When Ga_As⁰ in Ga4NP2As (space group P3m1, trigonal) (32-atom cell, from the pure elements) is calculated with DFT-r2SCAN, the defect formation energy is 1.54 eV.
We ran DFT-r2SCAN on V_Pd⁰ in L10 PdFe (Pd-rich) and found that its defect formation energy is 2.07 eV.
When V_Cs⁰ (5-fold site) in MnCs3O3 (space group P1, triclinic) (28-atom cell, from the pure elements) is calculated with r2SCAN+rVV10 (remark: doubtful: it includes the strain energy of another functional's geometry), the defect formation energy is 1.54 eV.
When V_Sc⁰ in ScYN2 (space group R-3m, rhombohedral) (Sc-rich) is calculated with DFT-r2SCAN, the defect formation energy is 9.15 eV.
We ran MACE-MPA-0 (machine-learned potential) on Vac_Ir⁰ in CoIr2V (space group P4/mmm, tetragonal) (32-atom cell, from the pure elements) and found that its defect formation energy is 2.67 eV.
When Li_i⁰ in Si6C5Ge (space group P-4m2, tetragonal) (48-atom cell, from the pure elements) is calculated with PET-OMat-S (machine-learned potential), the defect formation energy is 0.60 eV.
We ran DFT-r2SCAN on V_Si⁰ in Pd2YSi2 (space group I4/mmm, tetragonal) (Si-rich) and found that its defect formation energy is 2.34 eV.
When a neutral Sr vacancy (site 1 of 2) in Sr3Fe2GaO9 (space group P-3m1) (45-atom cell, from the pure elements) is calculated with DFT-r2SCAN, the defect formation energy is 9.38 eV.
We ran DFT-r2SCAN on V_N⁰ in ReTi4N5 (space group I4/m, tetragonal) (N-rich) and found that its defect formation energy is -0.31 eV.
We ran DFT-HSE06 on a neutral Se-on-Ag antisite in AgSeF5 (space group Cc) (28-atom cell, from the pure elements) (remark: doubtful: it includes the strain energy of another functional's geometry) and found that its defect formation energy is 2.89 eV.
We ran r2SCAN+rVV10 on a neutral Te vacancy in In2TeS2 (space group I41md) (Te-rich) and found that its defect formation energy is 1.58 eV.
When Ir_Cu⁰ in CuIr7 (space group Fm-3m, cubic) (32-atom cell, Ir-rich) is calculated with DFT-r2SCAN, the defect formation energy is -0.34 eV.
We ran BEEF-vdW on V_Ca⁰ in CuCaO2 (space group Cmmm, orthorhombic) (32-atom cell, from the pure elements) (remark: doubtful: it includes the strain energy of another functional's geometry) and found that its defect formation energy is 7.25 eV.
When V_Ba⁰ in HfBaN2 (space group P4/nmm, tetragonal) (Ba-rich) is calculated with DFT-r2SCAN, the defect formation energy is 5.18 eV.
When V_Ge⁰ in CaGe4O9 (space group C2, monoclinic) (site 4c at 0.22 0.29 0.32, Ge-rich) is calculated with DFT-r2SCAN, the defect formation energy is 9.27 eV.
When V_Sc⁰ (13-fold site) in Sc8Te (space group P-62m, hexagonal) (27-atom cell, Te-rich) is calculated with DFT-PBEsol, the defect formation energy is 2.06 eV.
We ran DFT-r2SCAN on a neutral Mn vacancy in Mn2VAl (space group Fm-3m) (Mn-rich) and found that its defect formation energy is 1.90 eV.
We ran DFT-r2SCAN on V_Ti⁰ in Ti4InN3 (space group P63/mmc, hexagonal) (site 4e at 0 0 0.15, Ti-rich) and found that its defect formation energy is 3.14 eV.
We ran DFT-r2SCAN on V_Cu⁰ in InCuSeS (space group I212121, orthorhombic) (Cu-rich) and found that its defect formation energy is 0.44 eV.
When Hf_Zr⁰ in AlZrHf2 (space group P4/mmm, tetragonal) (32-atom cell, from the pure elements) is calculated with DFT (LDA) (remark: doubtful: it includes the strain energy of another functional's geometry), the defect formation energy is 0.10 eV.
We ran DFT-PBEsol on a neutral Pd vacancy (next to 2 Mg, 4 Mn and 6 Pd) in MgMn2Pd5 (space group I4/mmm) (32-atom cell, from the pure elements) and found that its defect formation energy is 1.93 eV.
We ran r2SCAN+D3(BJ) on a neutral Bi-on-Na antisite (site 1 of 2) in Na2BiInSe4 (space group P2/m) (32-atom cell, from the pure elements) and found that its defect formation energy is 2.92 eV.
We ran DFT-r2SCAN on V_Ti⁰ in NiTiP (space group Pnma, orthorhombic) (Ti-rich) and found that its defect formation energy is 2.27 eV.
When V_Sc⁰ (next to 2 Sc, 4 Si and 8 Zn) in Zn3Sc2Si (space group Fmmm, orthorhombic) (36-atom cell, from the pure elements) is calculated with SG4 (remark: doubtful: it includes the strain energy of another functional's geometry), the defect formation energy is 2.99 eV.